{"compound": "As1 Ba1 Cu1 O1 Sr1", "space_group": "Cm, No. 8", "method": "AM05", "remark": "doubtful: it includes the strain energy of another functional's geometry", "energy relative to the Pm order with 57% unlike pairs [meV/atom]": 3.265}